Computed values

SbTe (Imm2, #44) by r²SCAN+rVV10 -> negative of the ratio of the real to the imaginary part of the permittivity at 633 nm 0.23, solar absorptance at zero transmittance 43 %, T_lum (film thickness 10 nm) 21 %, width of the hyperbolic frequency range 0.00 eV, avg. Im ε_inter for λ from 800 to 2500 nm 38
hexagonal Ge2Sb2Te5 (P-3m1, #164) by r²SCAN+rVV10 -> negative of the ratio of the real to the imaginary part of the permittivity at 633 nm 0.10, solar absorptance at zero transmittance 33 %, T_lum (film thickness 10 nm) 9 %, width of the hyperbolic frequency range 0.00 eV, avg. Im ε_inter for λ from 800 to 2500 nm 39
Sb8Te9 (R-3m, #166) by r²SCAN+rVV10 -> negative of the ratio of the real to the imaginary part of the permittivity at 633 nm 0.10, solar absorptance at zero transmittance 32 %, T_lum (film thickness 10 nm) 8 %, width of the hyperbolic frequency range 0.00 eV, avg. Im ε_inter for λ from 800 to 2500 nm 37